formula	space group	system	method	remark	result
stannite Cu2HgGeTe4	I-42m	Tl substituting for Hg, 1 in 4	HSE06	-	calculated gap between filled and empty levels 0.000 eV
La2MnNi2	Immm	-	r²SCAN	-	largest spin moment within a sphere 3.80 μB
ErAuAl	#62	-	r²SCAN	-	mean Bader basin volume (Er) 16.1 Å³; mean Bader basin volume (Au) 33.6 Å³; mean Bader basin volume (Al) 10.8 Å³
Ag3MnS4	I-42m	-	r²SCAN	-	quadrupole coupling size (S) 6.03 MHz; highest NQR line (S) 3.04 MHz
Sr4Sn3Si	#25	-	AM05	doubtful: it includes the strain energy of another functional's geometry	energy of formation -0.60 eV per atom
CeRhAs	#62	-	r²SCAN	-	rms displacement at 298 K (As, a) 0.129 Å; rms displacement at 298 K (As, b) 0.086 Å; rms displacement at 298 K (As, c) 0.087 Å
Rb3KU2Se6	#12	-	r2SCAN+rVV10	-	band centre from the valence band top (filled shells, U 5f) -0.78 eV; electrons per atom (filled shells, Se 4p) 4.7; band centre from the valence band top (filled shells, Se 4p) -2.18 eV
SrPo(BO3)2	#148	-	r²SCAN	-	calculated least direct gap with spin-orbit coupling 3.13 eV